Calculated properties

(H3O)UVO6 (P21/c) / r2SCAN+rVV10 / nearest neighbours (O–H): 0.99 Å / nearest neighbours (V–O): 1.58 Å / nearest neighbours (U–O): 1.81 Å
Ti-Pt-Bi compound Ti6PtBi2 (P-62m) / r2SCAN (remark: metallic, and in good metals electrons carry most of the heat) / bulk over shear modulus: 2.35 / longitudinal sound speed: 4.36 km/s / transverse sound speed: 2.27 km/s / mean sound speed: 2.54 km/s / Debye temperature: 283 K / minimum lattice thermal conductivity: 0.69 W/(m K)
ZrPtSe2Te2 (Cm), sheet, 2 layers / rev-vdW-DF2 / density of states within about 0.2 eV of the Fermi level: 0.232 states/eV per atom
a-La27.7Hf10.2O62 / r2SCAN+rVV10 (remark: a learned potential made the glass) / mean Born charge (Hf): 4.68 e / mean Born charge (La): 4.10 e / mean Born charge (O): -2.60 e
Ca-Pt-Bi compound CaPtBi (F-43m), (110) face / r2SCAN+rVV10 / surface energy: 0.90 J/m²
wurtzite GaN (P63mc), Si on N's site / r2SCAN with HSE06 band edges / emission width at 300 K (hole capture at charge -1): 0.43 eV
Zn2SnSiN4 (Pmn21), O on N's site, site 2a at 0 0.68 0.33, in equilibrium with the phases into which the crystal would decompose / r2SCAN with HSE06 band edges / formation energy with Fermi level at valence band top (charge +1): -1.19 eV / formation energy with Fermi level at valence band top (charge 0): 1.34 eV / formation energy with Fermi level at valence band top (charge -1): 4.43 eV
Mg2OSe (Pmmn), Cl atom occupying an O lattice site, in the growth that favours it most / r2SCAN with HSE06 band edges / formation energy with Fermi level at valence band top (charge +1): -0.66 eV / formation energy with Fermi level at valence band top (charge 0): 2.89 eV
FrAgSnCl2F4 (C2), +1.6% biaxial strain in the (001) plane / r2SCAN+rVV10 / volume: 25.0 Å³ per atom
potassium thallium cadmium fluoride K2TlCdF5 (Immm) / r2SCAN / energy above hull: 39 meV/atom / cohesive energy: 3.56 eV/atom / density: 4.83 g/cm³ / formation energy with spin-orbit coupling: -2.511 eV/atom
tungsten dioxydichloride (Pmc21), vacant O site, site 2a at 0 0.01 0.23 / DD-RSH-CAM (remark: further charges may be stable) / transition level above valence band (+2/+1): 2.62 eV / transition level below conduction band (+2/+1): 2.02 eV
amorphous Al0.5P0.5O1.71N0.19 on GaN / r2SCAN with hybrid band edges (remark: a learned potential made the glass; this method failed a lab check: barrier for electrons) / electron barrier: 3.89 eV